crystal & space group & method & result \\
\hline
Sn$_3$Co$_4$Mn$_4$Ti$_4$Ge & P$\bar{4}$3m, cubic & MACE-MPA-0 (machine-learned potential) & volume of the unit cell 223.1 Å³; number of formula units Z 1; volume per atom 13.94 Å³ \\
V$_2$TaHfGe$_2$ & P4mm, tetragonal & r²SCAN & volume of the unit cell 94.39 Å³; number of formula units Z 1; volume per atom 15.73 Å³ \\
niobium phosphide (NbP) & I4$_1$md, tetragonal & rev-vdW-DF2 & volume of the unit cell 127.8 Å³; number of atoms in the cell 8 \\
thenardite (sodium sulfate) & - & GGA-PBEsol & volume of the unit cell 707.7 Å³; number of formula units Z 8 \\
BaCaZr2O6 & Imm2 & GGA-PBE & volume of the unit cell 285.7 Å³; number of formula units Z 2 \\
monoclinic boron sulfide & P2$_1$/c, monoclinic & rVV10 & volume of the unit cell (Z = 8) 786.8 Å³ \\
Ta$_2$S$_5$ & Pbam, orthorhombic & PET-MAD-S 1.6 (machine-learned potential) & volume of the unit cell (Z = 2) 372.9 Å³; volume per atom 26.63 Å³ \\
InTmSrO$_4$ & Pmc2$_1$, orthorhombic & r²SCAN & volume of the unit cell (28 atoms) 382.5 Å³ \\